CsScCl3 (space group P6_3/mmc) by r2SCAN+rVV10 => formation energy per atom -2.37 eV/atom
Nb8Ni2PdSb4 (space group I-42m) by DFT-r2SCAN => formation energy per atom -0.34 eV/atom
Pt4GaSn (space group P4/mmm) by DFT-r2SCAN => formation energy per atom -0.47 eV/atom
Ni5CuZn6 (space group Cmmm) by DFT-r2SCAN => formation energy per atom -0.21 eV/atom
HgCd2Se3 (space group Fdd2) by r2SCANh => formation energy per atom -0.63 eV/atom
LiBaScF6 (space group P-31c) by DFT-r2SCAN => formation energy per atom -3.99 eV/atom
CaZn2Ga3 (space group Immm) by DFT-r2SCAN => formation energy per atom -0.24 eV/atom
BaCa2LaCu (space group P4/mmm) by DFT-r2SCAN => formation energy per atom 0.03 eV/atom
V2As (space group Cmce) by DFT-r2SCAN => formation energy per atom -0.58 eV/atom
scheelite LuNbO4 by DFT-PBEsol => formation energy per atom -3.20 eV/atom
TiGe3O8 (space group P2/m) by r2SCAN+rVV10 => formation energy per atom -2.27 eV/atom
Mg2LuZn4 (space group I4/mmm) by DFT-r2SCAN => formation energy per atom -0.20 eV/atom
Hf2CBi (space group R-3m) by DFT-r2SCAN => formation energy per atom -0.61 eV/atom
ZnTi6N4 (space group Cmcm) by DFT-r2SCAN => formation energy per atom -1.53 eV/atom
Hf3Nb3Ir2 (space group Pmm2) by DFT-r2SCAN => formation energy per atom -0.50 eV/atom
GaAl3O6 (space group Pmma) by DFT-HSE06 => formation energy per atom -2.82 eV/atom
Li5SbO4 (space group P2_1/m) by DFT-r2SCAN => formation energy per atom -1.87 eV/atom
ZrMnSi2 (space group Pbam) by DFT-r2SCAN => formation energy per atom -0.65 eV/atom
WB2 (space group Pmmn) by DFT-PBEsol => formation energy per atom -0.39 eV/atom
Ga2AlBP4 (space group I-42m) by DFT-PBEsol => formation energy per atom -0.37 eV/atom
Sr3CoO6 (space group C2/m) by DFT (LDA) (remark: doubtful: it includes the strain energy of another functional's geometry) => formation energy per atom -2.38 eV/atom
Sc2SnTe4 (space group Pnma) by r2SCAN+rVV10 => formation energy per atom -1.07 eV/atom
Ba2SrAl2Sb4 (space group C2/m) by r2SCAN+rVV10 => formation energy per atom -0.92 eV/atom
YZrIr2Al (space group I-4m2) by MACE-MPA-0 (machine-learned potential) => formation energy per atom -0.84 eV/atom
BaAg2SnGe (space group P4/nmm) by DFT-r2SCAN => formation energy per atom -0.35 eV/atom
Sr2PdAl (space group R3m) by DFT-r2SCAN => formation energy per atom -0.50 eV/atom
SrIn2F8 (space group C2/m) by DFT-r2SCAN => formation energy per atom -3.21 eV/atom
Na3Ag3Sb2 (space group R-3m) by BLYP => formation energy per atom -0.36 eV/atom
Y5MgAu4 (space group P4/mmm) by DFT-r2SCAN => formation energy per atom -0.76 eV/atom
Sc8MgHf2 (space group C2/m) by DFT-r2SCAN => formation energy per atom 0.06 eV/atom
Sc2Pd3PtGa2 (space group P3m1) by DFT-r2SCAN => formation energy per atom -0.94 eV/atom
Ba4SiGe (space group R-3m) by DFT-HSE06 (remark: doubtful: it includes the strain energy of another functional's geometry) => formation energy per atom -0.44 eV/atom